[r2SCAN] Pd4Au5Zn (space group P4/mmm): mean imaginary part of the interband dielectric function from 800 to 2500 nm = 34
[HSE06 + SOC] KSbF6 (space group P42/mcm), electrons: Seebeck coefficient α for a doping density of 1e+18/cm³ at 300 K = -471 uV/K, Seebeck coefficient α for a doping density of 1e+19/cm³ at 300 K = -276 uV/K, Seebeck coefficient α for a doping density of 1e+20/cm³ at 300 K = -108 uV/K